## NiV2O6 (Amm2)
r2SCAN+U results
me* (DOS): 3.8 m0
effective density of states for electrons at T = 300 K: 1.8e+20 per cm³
energy difference from the first conduction band to the next with the same spin: 0.32 eV
effective mass (holes): 7.8 m0
density of states effective mass of holes: 9.5 m0
effective density of states at the valence band edge at 300 K: 7.3e+20 per cm³

## Mn4MgO8 (R-3m)
r2SCAN+U results
me* (DOS): 12 m0
effective density of states for electrons at T = 300 K: 9.8e+20 per cm³
energy difference from the first conduction band to the next with the same spin: 0.01 eV
effective mass (holes): 1.9 m0
density of states effective mass of holes: 6.3 m0
effective density of states at the valence band edge at 300 K: 4e+20 per cm³

## ZnHg2K3F9 (P-3m1)
r²SCAN results
me* (DOS): 0.44 m0
effective density of states for electrons at T = 300 K: 7.3e+18 per cm³
energy separation to the next conduction band: 2.66 eV
effective mass (holes): 1.0 m0
density of states effective mass of holes: 6.8 m0
effective density of states at the valence band edge at 300 K: 4.5e+20 per cm³

## ScPdLa2O6 (C2/m)
r²SCAN results
me* (DOS): 3.3 m0
effective density of states for electrons at T = 300 K: 1.5e+20 per cm³
energy difference from the first conduction band to the next with the same spin: 0.17 eV
effective mass (holes): 8.8 m0
density of states effective mass of holes: 11 m0
effective density of states at the valence band edge at 300 K: 9.3e+20 per cm³

## PmRb3Sb2Te6 (C2/m)
r2SCAN+rVV10 results
me* (DOS): 0.86 m0
effective density of states for electrons at T = 300 K: 2e+19 per cm³
energy separation to the next conduction band: 0.30 eV
effective mass (holes): 0.72 m0
density of states effective mass of holes: 3.8 m0
effective density of states at the valence band edge at 300 K: 1.8e+20 per cm³

## UTl2S4 (Pbam)
r2SCAN+rVV10 results
me* (DOS): 8.9 m0
effective density of states for electrons at T = 300 K: 6.7e+20 per cm³
energy separation to the next conduction band: 0.00 eV
effective mass (holes): 1.0 m0
density of states effective mass of holes: 1.1 m0
effective density of states at the valence band edge at 300 K: 2.8e+19 per cm³

## Sr6As2PCl3 (C2/m)
r2SCAN+rVV10 results
me* (DOS): 1.1 m0
effective density of states for electrons at T = 300 K: 2.9e+19 per cm³
energy separation to the next conduction band: 0.49 eV
effective mass (holes): 3.0 m0
density of states effective mass of holes: 4.5 m0
effective density of states at the valence band edge at 300 K: 2.4e+20 per cm³

## Ti4Rb2H3F21 (P-1)
r²SCAN results
me* (DOS): 33 m0
effective density of states for electrons at T = 300 K: 4.7e+21 per cm³
energy separation to the next conduction band: 0.00 eV
density of states effective mass of holes: 16 m0
effective density of states at the valence band edge at 300 K: 1.7e+21 per cm³
energy separation ΔE to the next valence band: 0.05 eV

## C11H8BrN3O (P-1)
r2SCAN+rVV10 results
me* (DOS): 8.3 m0
effective density of states for electrons at T = 300 K: 6e+20 per cm³
energy separation to the next conduction band: 0.04 eV
effective mass (holes): 2.9 m0
density of states effective mass of holes: 4.4 m0
effective density of states at the valence band edge at 300 K: 2.3e+20 per cm³

## YSbSe3 (R-3)
r2SCAN+rVV10 results
me* (DOS): 4.1 m0
effective density of states for electrons at T = 300 K: 2.1e+20 per cm³
energy separation to the next conduction band: 0.01 eV
effective mass (holes): 0.68 m0
density of states effective mass of holes: 0.70 m0
effective density of states at the valence band edge at 300 K: 1.5e+19 per cm³

## MnSe (Amm2)
r²SCAN results
me* (DOS): 0.87 m0
effective density of states for electrons at T = 300 K: 2e+19 per cm³
energy difference from the first conduction band to the next with the same spin: 0.18 eV
effective mass (holes): 0.94 m0
density of states effective mass of holes: 2.8 m0
effective density of states at the valence band edge at 300 K: 1.2e+20 per cm³

## Cs5AtBr4 (Immm)
r2SCAN+rVV10 results
me* (DOS): 0.36 m0
effective density of states for electrons at T = 300 K: 5.5e+18 per cm³
energy separation to the next conduction band: 0.67 eV
effective mass (holes): 1.4 m0
density of states effective mass of holes: 4.6 m0
effective density of states at the valence band edge at 300 K: 2.4e+20 per cm³

## ZnTe (R-3m)
r2SCAN+rVV10 results
me* (DOS): 0.70 m0
effective density of states for electrons at T = 300 K: 1.5e+19 per cm³
energy separation to the next conduction band: 1.06 eV
effective mass (holes): 0.53 m0
density of states effective mass of holes: 1.2 m0
effective density of states at the valence band edge at 300 K: 3.1e+19 per cm³
expt.: ZnTe (F-43m): hole mass 0.65 m_e (298 K)

## TlTiSn2Cl8 (P-1)
r2SCAN+U+rVV10 results
me* (DOS): 7.0 m0
effective density of states for electrons at T = 300 K: 4.7e+20 per cm³
energy difference from the first conduction band to the next with the same spin: 0.00 eV
ΔE from CBM to opposite-spin CBM: 0.51 eV
effective mass (holes): 5.1 m0
density of states effective mass of holes: 4.0 m0

## ScCdAgCl6 (P-31c)
r2SCAN+rVV10 results
me* (DOS): 10 m0
effective density of states for electrons at T = 300 K: 8e+20 per cm³
energy separation to the next conduction band: 0.00 eV
effective mass (holes): 2.5 m0
density of states effective mass of holes: 7.5 m0
effective density of states at the valence band edge at 300 K: 5.2e+20 per cm³

## HfS2 (Fd-3m)
r²SCAN results
me* (DOS): 0.57 m0
effective density of states for electrons at T = 300 K: 1.1e+19 per cm³
energy separation to the next conduction band: 0.00 eV
effective mass (holes): 0.94 m0
density of states effective mass of holes: 2.1 m0
effective density of states at the valence band edge at 300 K: 7.9e+19 per cm³